HSE06 run on CoGaGe (F4̄3m, #216) finished: lowest ω_opt(Γ) (< 0 if imaginary) = 185.4 cm^-1
r²SCAN run on Ba2Sn3O8 (C2/m), at 600 K finished: κ_lat = 3.3 W m-1 K-1, monoisotopic lattice thermal conductivity = 3.3 W m-1 K-1, phonon thermal conductivity for a grain size of 100 nm = 2.4 W m-1 K-1, phonon thermal diffusivity D_ph = 1.4 mm²/s, constant-volume volumetric heat capacity ρc_v = 2.40 MJ/(m³ K), anharmonic phonon linewidth as a percentage of phonon frequency (weighted by heat capacity) = 3.9
r²SCAN+rVV10 run on vertical MoTeS/WS₂ heterostructure of monolayers finished: areal binding energy = 17.80 meV/Å², d_interlayer = 3.368 Å, interfacial dipole = 0.054 eV
r²SCAN run on Cs₄RuO₅ (C2, #5) finished: electric field gradient (EFG) V_zz at ruthenium nuclei = -25.8 ×10²¹ V/m², EFG asymmetry (Ru) = 0.13, absolute value of the nuclear quadrupole coupling constant of ruthenium = 287 MHz, maximum ruthenium nuclear quadrupole resonance (NQR) frequency = 85.7 MHz
MACE-MPA-0 (machine-learned potential) run on Sc₇Ga₅Ge₆O₃₀ (P1, #1) finished: formation energy = -2.54 eV atom⁻¹
SevenNet-l3i5 (machine-learned potential) run on MgYPdAg (F4̄3m, #216) finished: VRH shear modulus G = 12.49 GPa, VRH Young's modulus = 35.56 GPa, elastic stiffness coefficient c11 = 95.70 GPa, elastic stiffness coefficient c12 = 67.67 GPa, elastic stiffness coefficient c44 = 11.57 GPa, polycrystalline Poisson's ratio ν (Hill average) = 0.423
HSE06 run on Cl in an interstitial site at the interface between NiSi₂(110) and the Si(110) substrate, 1.59×10¹⁴ per cm² (remark: another sort of site lies lower; an idealized interface; the same calculation in r2SCAN failed its lab check) finished: E_seg (from bulk Si) = -0.89 eV, segregation energy from bulk NiSi₂ = -3.32 eV, transfer energy from bulk Si to bulk NiSi₂ = 2.43 eV, ΔΦ_Bn (doped − undoped) = 0.14 eV
CAM-B3LYP run on wurtsalt ZnZrN₂ (P3m1, #156) finished: calculated energy gap = 6.16 eV